Calculated properties

- Mn2Fe4Al3In3 (space group I4/mmm): DFT-LDA (remark: another spin order may be lower) net magnetic moment 13.05 μB/formula unit
- Mo2Ga2C (space group P63/mmc): r2SCAN meta-GGA net magnetic moment 0.00 μB per formula unit
- MgP2 (space group Cmc21): r2SCAN meta-GGA magnetic moment per formula unit 0.00 μB
- Ba7Ga2Bi6 (space group R3): r2SCAN meta-GGA total magnetic moment 0.00 μB/formula unit
- CoO(OH) (space group Pca21): r2SCAN meta-GGA net moment per formula unit 0.00 μB
- Cr2(CN2)3 (space group R-3c): r2SCAN meta-GGA total magnetic moment per formula unit 6.00 μB
- Co2Ni7Si3 (space group P4/mmm): r2SCAN meta-GGA (remark: the magnetic order is undecided) net moment per formula unit 0.00 μB
- AgAsS2 (space group R-3m): DFT (PBE) total magnetic moment per formula unit 0.00 μB
- KAgSe (space group P4/nmm): r2SCAN meta-GGA magnetic moment per formula unit 0.00 μB
- Mn3Ge (space group P63/mmc): r2SCAN meta-GGA total spin moment 9.86 μB/formula unit
- WReSe4 (space group P-6m2): r2SCAN+rVV10 (remark: another spin order may be lower) magnetic moment per formula unit 0.92 μB
- CaNbO3 (space group Pnma): DFT (PBEsol) magnetic moment 0.00 μB/formula unit
- Al8SiO14 (space group Cm): r2SCAN meta-GGA magnetic moment 0.00 μB per formula unit
- 1T-CrTe2: rVV10 net magnetic moment 2.45 μB/formula unit
- TiMoGeC (space group P3m1): r2SCAN meta-GGA magnetic moment 0.00 μB/formula unit
- Fr2MoAgCl6 (space group Fm-3m): WC (remark: other calculations of this phase find no net moment) total magnetic moment 3.0 μB per formula unit
- pure-silica zeolite A (SiO2): r2SCAN0 total spin moment 0.00 μB/formula unit
- VCr3B8 (space group Cm): r2SCAN meta-GGA magnetic moment 0.00 μB per formula unit
- Ge2Te3 (space group P-31m): optB86b-vdW net magnetic moment 0.00 μB/formula unit
- Cs3NiO3 (space group C2/m): r2SCAN meta-GGA (remark: the magnetic order is undecided) total magnetic moment 0.00 μB/formula unit
- Sb2RuFeO6 (space group C2/m): r2SCAN meta-GGA (remark: another spin order may be lower) magnetic moment 5.97 μB per formula unit
- PrAs (space group Fm-3m): r2SCAN+rVV10 (remark: 4f moments left out) total spin moment 0.00 μB per formula unit
- PdAl2O4 (space group Imma): r2SCAN meta-GGA magnetic moment 0.00 μB/formula unit
- MnCu5 (space group Amm2): DFT-LDA (remark: not the ground state) total spin moment 3.66 μB per formula unit